Calculated properties

Formula	Space group	Method	Remark	Result
Co3NiSi4	R3	LDA	-	unit cell volume (hexagonal axes) 250.8 Å³; number of atoms in the cell 24
CaPb2O5	C2/c	PBEsol	-	unit cell volume 491.8 Å³; number of formula units Z 4; volume per atom 15.37 Å³
Ti2NbCu	P4/mmm	r²SCAN	-	unit cell volume 63.56 Å³; number of formula units Z 1
Cs2CuZn2Se4	Ibam	r2SCAN+rVV10	-	unit cell volume 992.9 Å³; number of atoms in the cell 36; volume per atom 27.58 Å³
Si2GeAl	Cm	PET-OMAD-S (machine-learned potential)	-	unit cell volume (Z = 2) 132.9 Å³; volume per atom 16.62 Å³
Ta4Ge	Pmn21	r²SCAN	-	unit cell volume 521.4 Å³; number of atoms in the cell 30
BaCd2Sb2	Fmmm	PBEsol	-	unit cell volume 591.2 Å³; number of formula units Z 4; volume per atom 29.56 Å³
Pb2SbNbO6	Amm2	MACE-MPA-0 (machine-learned potential)	-	unit cell volume 396.8 Å³; number of formula units Z 2
Ca2BiScO6	P21/c	r²SCAN	-	unit cell volume 257.0 Å³; number of formula units Z 2
Al7Te10	R32	PET-OMat-S (machine-learned potential)	-	unit cell volume (hexagonal axes) 3483 Å³; number of atoms in the cell 102
SrAg2Te2	P-3m1	PBEsol	-	unit cell volume (Z = 1) 139.9 Å³
Co	Fm-3m	PBE	doubtful	unit cell volume 41.22 Å³; number of atoms in the cell 4
MgZrIn2	P4/mmm	r²SCAN	-	unit cell volume 88.64 Å³; number of atoms in the cell 4
CsIO3	R3m	r²SCAN	-	unit cell volume (hexagonal axes) 309.3 Å³; number of formula units Z 3; volume per atom 20.62 Å³
Mg2SSe	R-3m	BEEF-vdW	-	unit cell volume (hexagonal axes) 234.0 Å³; number of formula units Z 3; volume per atom 19.50 Å³
barite-type BaBeF4	-	r²SCAN	-	unit cell volume (Z = 4) 328.8 Å³
NaNbO2	P-6m2	HSE06	-	unit cell volume 44.15 Å³; number of formula units Z 1; volume per atom 11.04 Å³
ZrSe2	Pca2_1	PET-OMAD-S (machine-learned potential)	-	unit cell volume (Z = 4) 269.4 Å³
Tl3TaTe4	I-43m	r2SCAN+rVV10	-	unit cell volume (Z = 2) 569.0 Å³; volume per atom 35.56 Å³
GeSi4C	Cm	PET-OMAD-S (machine-learned potential)	-	unit cell volume 202.3 Å³; number of atoms in the cell 12; volume per atom 16.86 Å³
Fe2Sn3Sb	Fmm2	PBE	-	unit cell volume (24 atoms) 466.3 Å³
SrSi4O9	C2	r²SCAN	-	unit cell volume 306.2 Å³; number of atoms in the cell 28
ThFe3Ni2	P6/mmm	r²SCAN	-	unit cell volume (Z = 1) 89.10 Å³; volume per atom 14.85 Å³
LaY2Co4Ga2	C2/m	PBEsol	-	unit cell volume 314.1 Å³; number of formula units Z 2
SnSi3Ge4	Amm2	GFN1-xTB (tight binding)	-	unit cell volume 386.1 Å³; number of formula units Z 2
Rb2VTe2S	P-1	r2SCAN+rVV10	-	unit cell volume (12 atoms) 440.5 Å³
Cu3Zn	P6_3/mmc	optPBE-vdW	-	unit cell volume (Z = 2) 101.4 Å³
Cs5H23	P3	r²SCAN	-	unit cell volume (28 atoms) 607.3 Å³
DyNi3Be2	P6/mmm	r²SCAN	-	unit cell volume 72.48 Å³; number of formula units Z 1; volume per atom 12.08 Å³
ZrSn3O8	I-42m	r²SCAN	-	unit cell volume 274.6 Å³; number of formula units Z 2
PbZnTe2	P4/mmm	MACE-MPA-0 (machine-learned potential)	-	unit cell volume 122.0 Å³; number of atoms in the cell 4
double perovskite Ba2ZnMoO6	-	r2SCAN+rVV10	-	unit cell volume 527.6 Å³; number of atoms in the cell 40